Calculated properties

Formula	Symmetry	Method	Result
Ni4NbGe2	P42/mnm	r²SCAN	volume-normalized absorption cross section of a small nanosphere in water (400–700 nm) 17 μm²/μm³; volume-normalized absorption cross section of a small nanosphere in water (700–1350 nm) 5.1 μm²/μm³
Hg2CdTe3	Cmc21	HSE	calculated minimum vertical band gap 0.476 eV
F-43m GaAs(110)/Fm-3m NaCl(110) junction, lattice match 3	-	r2SCAN+rVV10	ideal work of separation (W_sep) 0.651 J/m²; minimum atom–atom distance between film and substrate 2.56 Å; interface dipole barrier 1.48 eV
Os3Mo	P63/mmc	r²SCAN	rms Fermi velocity 5.40 10⁵ m/s; plasma energy along the a direction 5.25 eV; intraband plasma frequency for b-axis polarisation 5.25 eV; c-axis plasma frequency 8.27 eV